DFT results

Task: estimate the r2SCAN result for Ag1 Se2 Ta4 (space group I4/mmm).
Answer: total spin moment 0.00 μB/formula unit

Task: estimate the r2SCAN result for CsCuMgS2 (space group I-4m2).
Answer: total spin moment 0.00 μB/formula unit

Task: estimate the PBEsol result for Y2CoCrO6 (space group R-3) (remark: another spin order may be lower).
Answer: total spin moment 3.0 μB/formula unit

Q: What does r2SCAN give for YMoO3 (space group Pnma)?
A: The total spin moment is 0.00 μB/formula unit.

Q: What does r2SCAN give for B2 Fe6 P1 (space group Immm)?
A: The total spin moment is 13.51 μB/formula unit.

Task: estimate the AM05 result for CoPd (space group R-3m).
Answer: total spin moment 2.12 μB/formula unit

Q: What does r2SCAN+U give for V7SiO20 (space group P-1)?
A: The total spin moment is 0.00 μB/formula unit.

Q: What does r2SCAN give for Au2 Bi3 Pd1 (space group P6322)?
A: The total spin moment is 0.00 μB/formula unit.

Task: estimate the r2SCAN result for CsAsF6 (caesium hexafluoroarsenate) (space group R-3).
Answer: total spin moment 0.00 μB/formula unit

Task: estimate the r2SCAN result for K1 Mo1 Nb1 O6 (space group Pm).
Answer: total spin moment 0.00 μB/formula unit

Task: estimate the r2SCAN+U result for O13 V7 (space group P-1).
Answer: total spin moment 9.0 μB/formula unit

Task: estimate the HISS result for Fe1 Pt2 Ta1 (space group I4/mmm).
Answer: total spin moment 2.83 μB/formula unit

Task: estimate the r2SCAN+rVV10 result for Na2 Nb1 O6 Ru1 (space group R-3).
Answer: total spin moment 0.00 μB/formula unit

Task: estimate the r2SCAN result for Ca2Ce4HfN8 (space group I4/mmm).
Answer: total spin moment 0.00 μB/formula unit

Task: estimate the r2SCAN result for Lu1 O4 Pu1 (space group C2/m).
Answer: total spin moment 3.0 μB/formula unit

Q: What does AM05 give for clinopyroxene LiCrGe2O6 (space group P21/c) (remark: in its own antiferromagnetic order)?
A: The total spin moment is 0.00 μB/formula unit.